Simulation summary

Q: What does DFT (r2SCAN) give for C5H11KO8S (P21)?
A: The refractive indices for light polarised (along b) is 1.571, the refractive indices for light polarised (at θ = 66° from z and φ = 0° from x) is 1.591 and the refractive indices for light polarised (at θ = 24° from z and φ = 180° from x) is 1.599.

Q: What does r2SCAN and r2SCAN+rVV10 give for BaGeSe2 (Pmc21)?
A: The refractive indices for light polarised (along a) is 3.265, the refractive indices for light polarised (along b) is 2.709 and the refractive indices for light polarised (along c) is 2.659.

Q: What does DFT (r2SCAN) give for Ca<sub>4</sub>GeSe<sub>5</sub> (I4)?
A: The refractive indices for light polarised (across c) is 2.537 and the refractive indices for light polarised (along c) is 2.540.

Q: What does r2SCAN and r2SCAN+rVV10 give for Sr2GeSe4 (Ama2)?
A: The refractive indices for light polarised (along a) is 2.349, the refractive indices for light polarised (along b) is 2.313 and the refractive indices for light polarised (along c) is 2.393.

Q: What does r2SCAN and r2SCAN+rVV10 give for bulk Janus 2H-MoSeS?
A: The refractive indices for light polarised (across c) is 3.930 and the refractive indices for light polarised (along c) is 2.522.

Task: estimate the r2SCAN and r2SCAN+rVV10 result for 4H-CdBr<sub>2</sub>.
Answer: refractive indices for light polarised (across c) 2.014 and refractive indices for light polarised (along c) 1.858
In experiments on CdBr2 (R-3m), the refractive index is 1.866 (at 589 nm, least principal value).

Q: What does DFT (r2SCAN) give for ordered CuIn<sub>0.5</sub>Al<sub>0.5</sub>Se<sub>1.5</sub>S<sub>0.5</sub> (P1)?
A: The refractive indices for light polarised (at θ = 37° from z and φ = −146° from x) is 2.816, the refractive indices for light polarised (at θ = 76° from z and φ = −36° from x) is 2.839 and the refractive indices for light polarised (at θ = 57° from z and φ = 63° from x) is 2.865.

Q: What does r2SCAN and r2SCAN+rVV10 give for Se<sub>2</sub>S (C2)?
A: The refractive indices for light polarised (along b) is 2.491, the refractive indices for light polarised (along a) is 2.681 and the refractive indices for light polarised (along c) is 3.344.

Q: What does DFT (r2SCAN) give for Li<sub>3</sub>VO<sub>4</sub>·8H<sub>2</sub>O (P1)?
A: The refractive indices for light polarised (at θ = 5° from z and φ = −57° from x) is 1.532, the refractive indices for light polarised (at θ = 86° from z and φ = 164° from x) is 1.541 and the refractive indices for light polarised (at θ = 87° from z and φ = 74° from x) is 1.550.

Q: What does DFT (r2SCAN) give for chalcopyrite CuGaS<sub>2</sub>?
A: The refractive indices for light polarised (across c) is 2.728 and the refractive indices for light polarised (along c) is 2.719.
As measured, CuGaS2 (I-42d) has a refractive index of 2.6983 (at 600 nm, in the basal plane) and a refractive index of 2.4991 (at 2000 nm, along c).

Task: estimate the r2SCAN and r2SCAN+rVV10 result for LiTlHPO<sub>3</sub> (C2).
Answer: refractive indices for light polarised (along b) 1.810, refractive indices for light polarised (at θ = 64° from z and φ = 0° from x) 1.829 and refractive indices for light polarised (at θ = 26° from z and φ = 180° from x) 1.858